DFT results

compound & theory & remark & result \\
\hline
double perovskite Ca$_{3}$WO$_{6}$ (010)/cubic SrTiO$_{3}$ (110) heterojunction & r2SCAN+rVV10 with HSE06 band edges & - & valence offset (film less substrate) -0.565 eV; conduction offset (film less substrate) 0.719 eV \\
monoclinic ZrSe$_{3}$ (101)/orthorhombic Cs$_{2}$Se$_{3}$ (010) heterojunction & r2SCAN+rVV10 with HSE06 band edges & - & valence offset (film less substrate) -0.260 eV; conduction offset (film less substrate) -0.952 eV \\
monoclinic NdNbO$_{4}$ (22-1)/tetragonal BaTe$_{3}$ (100) heterojunction & r2SCAN+rVV10 with HSE06 band edges & 4f levels left out & valence offset (film less substrate) -2.97 eV; conduction offset (film less substrate) 0.828 eV \\
antifluorite K$_{2}$S (111)/cubic BeSe (110) heterojunction & r2SCAN+rVV10 with HSE06 band edges & - & valence offset (film less substrate) 2.10 eV; conduction offset (film less substrate) 2.12 eV \\
I-42d AgAlTe2(110) on I-42d AgGaTe2(110), fit 4 & r2SCAN+rVV10 with HSE06 band edges & this method missed its lab check & valence offset (film less substrate) -0.46 eV; conduction offset (film less substrate) 0.45 eV \\
tetragonal CdZnTe$_{2}$ (001) [zincblende (100)]/chalcopyrite CuAlTe$_{2}$ (001) heterojunction, fit 2 & HSE06 & not checked against measurements & valence offset (film less substrate) -0.32 eV; conduction offset (film less substrate) -0.90 eV \\
I23 Bi12GeO20(100) on F-43m GaN(100) & r2SCAN+rVV10 with HSE06 band edges & - & valence offset (film less substrate) -0.41 eV \\
hexagonal ZnS (10-10) [4H polytype]/orthorhombic K$_{2}$Se$_{3}$ (110) heterojunction & r2SCAN+rVV10 with HSE06 band edges & - & valence offset (film less substrate) -1.15 eV; conduction offset (film less substrate) 0.81 eV \\
P4/nmm SrTiN2(001) on P42/nmc ZrO2(001) & r2SCAN+rVV10 with HSE06 band edges & - & valence offset (film less substrate) 3.76 eV; conduction offset (film less substrate) -0.01 eV \\
cubic Rb$_{2}$S (110)/cubic Cu$_{3}$TaS$_{4}$ (110) heterojunction & r2SCAN+rVV10 with HSE06 band edges & - & valence offset (film less substrate) 0.160 eV; conduction offset (film less substrate) 0.273 eV \\
antiperovskite Na$_{3}$OCl (100)/tetragonal InGaSb$_{2}$ (100) [zincblende (110)] heterojunction, fit 4 & r2SCAN+rVV10 with HSE06 band edges & - & valence offset (film less substrate) -2.60 eV; conduction offset (film less substrate) 0.945 eV \\
cuprite Cu$_{2}$O (110)/cubic Si (110) heterojunction, fit 2 & r2SCAN+rVV10 with HSE06 band edges & - & valence offset (film less substrate) -0.654 eV; conduction offset (film less substrate) 0.182 eV \\
rhombohedral SnSb$_{2}$Te$_{4}$ (0001)/hexagonal CdSe (0001)A heterojunction & r2SCAN+rVV10 with HSE06 band edges & - & valence offset (film less substrate) 0.47 eV; conduction offset (film less substrate) -0.77 eV \\
cubic PbSe (100)/tetragonal MgF$_{2}$ (100) heterojunction & r2SCAN+rVV10 with HSE06 band edges & - & valence offset (film less substrate) 6.75 eV \\
spinel Mg$_{2}$GeO$_{4}$ (110)/orthorhombic KNbO$_{3}$ (010) heterojunction & r2SCAN+rVV10 with HSE06 band edges & - & valence offset (film less substrate) -0.127 eV; conduction offset (film less substrate) 1.83 eV \\
trigonal BaMg$_{2}$P$_{2}$ (0001)/trigonal BaMg$_{2}$Sb$_{2}$ (0001) heterojunction, fit 2 & r2SCAN+rVV10 with HSE06 band edges & - & valence offset (film less substrate) -0.491 eV; conduction offset (film less substrate) 0.100 eV \\